Calculated properties

Crystal & Symmetry & Functional & Remark & Result \\
\hline
NaBiTi2O6 & R3 & DFT-r2SCAN & - & magnetic moment per formula unit 0.00 μB \\
Mg2Re2O7 & Fd-3m & DFT-PBEsol & another spin order may be lower & total spin moment per formula unit 2.98 μB \\